Simulation summary

| Compound | Space group | Case | Theory | Remark | Result | lab value |
|---|---|---|---|---|---|---|
| Au₂In₃ | P6₃/mmc, hexagonal | - | r2SCAN | - | states at Fermi level with spin-orbit coupling 0.35 per eV per atom | - |
| Ba2HoReO6 | Fm-3m | - | HSE06 | 4f levels left out | computed band gap 0.7 eV | - |
| Rb₄Ta₂S₁₁ | Pca2₁, orthorhombic | - | r2SCAN+rVV10 | - | mean electron mass 2.30 m_e | - |
| K₆NbAs₃O | P2₁3, cubic | - | r2SCAN + SOC | - | r2SCAN gap with the coupling 1.52 eV | - |
| K₃NaFeCl₆ | C2/c, monoclinic | - | r2SCAN+U+rVV10 shifted to the HSE06 gap | - | refractive index at long wavelengths 1.66; electronic permittivity 2.74; refractive index at 589 nm 1.68; birefringence at long wavelengths 0.010; birefringence at 589 nm 0.011; Abbe number 43 | K3NaFeCl6 (rinneite, R-3c): size of the birefringence = 0.001 (single crystal, at 589 nm); K3NaFeCl6 (rinneite): refractive index = 1.589 (at 589 nm, single listed index) |
| NbRhPtPd | I4̄m2, tetragonal | - | LDA | - | density of states within about 0.2 eV of the Fermi level 0.663 states/eV per atom; mean Fermi velocity 3.612 10⁵ m/s | - |
| ZnPtAsO₆ | P3̄1c, trigonal | - | r2SCAN | - | elastic constant (C11) 342 GPa; elastic constant (C12) 166 GPa; elastic constant (C13) 93.6 GPa; elastic constant (C33) 179 GPa; elastic constant (C44) 49.6 GPa; elastic constant (C15) -18.3 GPa | - |
| defect chalcopyrite MgGa₂Se₄ | - | absolute temperature 600 K | r2SCAN+rVV10 | - | cubic forces at classical thermal displacements percent of harmonic 26; four phonon percent of heat carrying phonons scattering 14; tunnelling percent of conductivity 3 | - |
| NaGdTiMoO₆ | P2₁, monoclinic | - | r2SCAN+U | - | shear modulus 49 GPa; Young's modulus 135 GPa | - |
| Ba₂CaGa₂As₄ | C2/m, monoclinic | - | HSE06 + SOC | - | undoped Seebeck coefficient (300 K) -405 μV/K; undoped Seebeck coefficient (600 K) -212 μV/K; undoped Seebeck coefficient (900 K) -151 μV/K | - |
| LaNiIn | P6̄2m, hexagonal | point defect Va_La×, at the La-rich extreme | r2SCAN | - | defect formation energy 3.3 eV | - |
| cubic antiperovskite Sr₃BiN | - | point defect Va_Bi | r2SCAN+rVV10 with HSE06 band edges | further charges may be stable | zero phonon line (electron capture at charge +2) 0.74 eV; relaxation energy (electron capture at charge +2) 0.29 eV; mean phonon energy (electron capture at charge +2) 29 meV; lower bound on the Huang Rhys factor (electron capture at charge +2) 10.1; classical barrier to nonradiative capture (electron capture at charge +2) 0.18 eV; emission peak if radiative (electron capture at charge +2) 0.45 eV | - |